r²SCAN run on La3ScIn12 intermetallic (P4/mmm, #123) finished: imaginary dielectric function ε_2 (interband only) at 0.5 eV = 69, imaginary dielectric function ε_2 (interband only) at 0.75 eV = 34, imaginary dielectric function ε_2 (interband only) at 1 eV = 45, imaginary dielectric function ε_2 (interband only) at 1.25 eV = 43, imaginary dielectric function ε_2 (interband only) at 1.5 eV = 38, imaginary dielectric function ε_2 (interband only) at 2 eV = 22
PET-MAD-S 1.6 (machine-learned potential) run on thallium silver telluride (TlAgTe) (P-6m2, #187) finished: Voigt–Reuss–Hill shear modulus = 10.78 GPa, Hill Young's modulus E_H = 28.76 GPa, second-order elastic constant C11 = 63.62 GPa, second-order elastic constant C12 = 44.94 GPa, second-order elastic constant C13 = 12.32 GPa, second-order elastic constant C33 = 29.81 GPa
r2SCAN+rVV10 run on ScSb3S6 (P2_1/m, #11), V_Sb^{0} center, 2e site (0.57, 0.25, 0.16), under Sb-rich conditions finished: formation energy before relaxation = 3.40 eV
r²SCAN run on Cu2Ge3O8 (C2/m, #12), for T = 600 K finished: frequency below which phonons contribute 50% of κ_L in 100 nm grains = 85 cm^-1, frequency below which phonons contribute 90% of κ_L in 100 nm grains = 320 cm^-1
HSE06+SOC run on K2NaAlP2 (Ibam), holes finished: thermopower S with 1e+18 carriers/cm³ at 900 K = 750 μV/K, thermopower S with 1e+19 carriers/cm³ at 900 K = 552 μV/K, thermopower S with 1e+20 carriers/cm³ at 900 K = 354 μV/K, thermopower S with 1e+21 carriers/cm³ at 900 K = 167 μV/K
r²SCAN run on HfCoRuGa (F-43m), 99Ru Mössbauer spectrum finished: Ru isomer shift relative to Ru metal = -0.35 mm/s, quadrupolar coupling constant at the Ru nucleus = 0.00 mm/s
r2SCAN+rVV10 run on Ba4As2P (I-42d, #122) finished: orbital-resolved DOS at E_F for Ba 5d (eV⁻¹ per Ba atom) = 0.31, orbital-resolved DOS at E_F for As 4s (eV⁻¹ per As atom) = 0.008, orbital-resolved DOS at E_F for As 4p (eV⁻¹ per As atom) = 2.02, orbital-resolved DOS at E_F for P 3p (eV⁻¹ per P atom) = 1.80
r2SCAN+rVV10 run on lithium thallium uranium selenide (LiTl2USe4) (P2/m, #10) finished: selenium 4p occupation number per atom = 4.4, occupied Se 4p band centre relative to the VBM = -2.00 eV
PET-OMat-S (machine-learned potential) run on Ti4Co7Ni intermetallic (P2/m, #10) (remark: doubtful: the cell and its end members may not have kept one structure) finished: E_mix (ref. TiCo2 and TiNi2, both Fd-3m) = 1.659 meV atom⁻¹
r2SCAN+U run on Ni2Fe3Sb(PO4)6 (R3) finished: effective density of states in the valence band at 300 K = 1.9e+20 per cm³, VB1–VB2 splitting in the spin channel of the VBM = 0.10 eV, energy distance to the opposite-spin VBM = 0.03 eV
r²SCAN run on BiScO3 (R3m) finished: formation energy per atom = -2.5 eV/atom
r²SCAN run on SrAlP (Pnma) finished: G-modulus = 38.9 GPa, Young's modulus = 94.6 GPa, Poisson ratio = 0.22, ρ = 3.27 g/cm3, B = 55.6 GPa, universal anisotropy factor A_U = 0.07
r²SCAN run on D019 Mn3Ge, Hf as a dilute alloying solute (remark: it replaces Mn) finished: solution enthalpy at the solid solubility limit = 1.31 eV, volume change = 12.2 Å³ per solute atom, impurity magnetic moment = -0.4 μB
r²SCAN run on lead titanium oxide (PbTiO4) (I4_1md, #109) finished: computed E_g of the non-polar reference phase = 1.89 eV
PBEsol+SOC run on zirconium indium silicide (ZrIn2Si) (I4/mmm, #139) (remark: doubtful: it includes the strain energy of another functional's geometry) finished: formation energy per atom = -0.3 eV/atom
r²SCAN run on lanthanum manganese nitride (LaMnN2) (Pmmn, #59) finished: NN Mn–N separation = 1.96 Å, NN La–N separation = 2.49 Å